Computed values

r2SCAN+rVV10 gives Br12 Fe1 Sc7 (space group R$\bar{3}$) a net magnetic moment of 0.00 μB/formula unit.
r²SCAN gives Au3 Li1 (space group Pm$\bar{3}$m) a total spin moment of 0.00 μB/formula unit.
r²SCAN gives NbFeB (space group I41/amd) a magnetic moment per formula unit of 2.15 μB.
r²SCAN gives Nb1 Ti2 Zn1 (space group I4/mmm) a net magnetic moment of 0.66 μB/formula unit.
r2SCAN+U+rVV10 predicts that K1 Nd1 O3 Pd1 (space group C2/m) (remark: 4f moments left out) has a net magnetic moment of 0.00 μB per formula unit.
r2SCAN+SOC gives Fe6 Ir1 Nb1 (space group P4/mmm) (remark: another spin order may be lower) a total spin moment of 14.90 μB/formula unit.
r²SCAN gives Cu3 Ga8 Lu3 (space group Immm) a magnetic moment of 0.00 μB/formula unit.
r²SCAN gives C1 La1 (space group P$\bar{1}$) a total spin moment per formula unit of 0.00 μB.
PBE+U gives Eu2 Lu1 Rh2 Si3 (space group Cmcm) (remark: another spin order may be lower) a net magnetic moment of 14.17 μB/formula unit.
r2SCAN+U predicts that Fe1 K2 O4 (space group Pnma) has a net moment per formula unit of 0.00 μB.
r2SCAN+U gives O32 Sn1 Sr3 V12 (space group Cm) (remark: the magnetic order is undecided) a total magnetic moment of 4.00 μB/formula unit.
r²SCAN gives Rh5 Tc1 (space group P4/mmm) a magnetic moment per formula unit of 0.00 μB.
r²SCAN predicts that Na1 Nb1 O2 (space group P$\bar{6}$m2) has a total spin moment of 0.00 μB/formula unit.
HSE06 predicts that O3 P1 Rb1 (space group Cc) has a total magnetic moment per formula unit of 0.00 μB.
PBE gives B4 Mg1 Ni2 V3 (space group Pmmm) a magnetic moment per formula unit of 0.00 μB.
HSE06 gives Al1 O6 Ta1 Th1 (space group P2$_1$2$_1$2$_1$) a net magnetic moment of 0.00 μB/formula unit.